First-principles data

orthorhombic Yb-Pt-Tl-Pb compound Yb3Pt3TlPb2 (space group Amm2, no. 38), Pt 4f core-level photoemission, reference: platinum, in space group 225 | r2SCAN meta-GGA | Fermi-referenced EB: 71.61 eV | core-level shift: 0.54 eV | core-level binding energy shift due to initial-state effects: -0.24 eV | BE shift due to core-hole screening: 0.78 eV
tetragonal MoO2, O 1s core-level photoemission | r²SCAN+U | Fermi-referenced EB: 529.24 eV